Computed values

VASP (tuned hybrid, single points) predicts that a hole in corundum Ga2O3 at strains of +1% and 0% has a self-trapping energy of 0.706 eV, a hopping barrier of 0.270 eV and an optical depth of 2.40 eV.